Computed values

Q: What does HSEsol give for tetragonal Mg2IrPtCu4 (I4/mmm, No. 139)?
A: The cell volume V (16 atoms) is 212.0 Å³ and the volume per atom is 13.25 Å³.

Task: estimate the DFT (PBE) result for ScNbO4 (I41/a).
Answer: cell volume V (24 atoms) 268.9 Å³ and volume per atom 11.20 Å³

Q: What does r²SCAN+rVV10 give for BiPt4Te8 (R-3m)?
A: The cell volume V (hexagonal axes, 39 atoms) is 1170 Å³.

Q: What does optB88-vdW give for trigonal Ge2Ga2Te5 (P-3m1, No. 164)?
A: The cell volume V (Z = 1) is 254.9 Å³ and the volume per atom is 28.32 Å³.

Q: What does r²SCAN+rVV10 give for monoclinic Tl8Sm7InSe16 (C2/m, No. 12)?
A: The cell volume V is 1883 Å³ and the number of atoms in the cell is 64.

Task: estimate the DFT-LDA result for cubic CsK3AuCl3 (Pm-3m, No. 221).
Answer: cell volume V (Z = 1) 260.1 Å³ and volume per atom 32.52 Å³

Task: estimate the DFT (r2SCAN) result for tetragonal Zr16FeSi7 (I422, No. 97).
Answer: cell volume V 931.7 Å³, number of formula units Z 2 and volume per atom 19.41 Å³

Task: estimate the DFT (r2SCAN) result for hexagonal IrO3 (P6322, No. 182).
Answer: cell volume V 83.63 Å³, number of formula units Z 2 and volume per atom 10.45 Å³

Task: estimate the DFT (r2SCAN) result for orthorhombic MoIn2SbO8 (Cmmm, No. 65) (remark: not the ground state).
Answer: cell volume V 292.1 Å³ and number of formula units Z 2

Q: What does DFT (PBE) give for Tl2SnS3 (C2/m)?
A: The cell volume V (24 atoms) is 711.1 Å³.

Task: estimate the MACE-MPA-0 (machine-learned potential) result for cubic Li3Pb (Fm-3m, No. 225).
Answer: cell volume V (16 atoms) 307.0 Å³ and volume per atom 19.19 Å³

Task: estimate the WC result for cubic ZnAl (Fd-3m, No. 227).
Answer: cell volume V (Z = 8) 253.8 Å³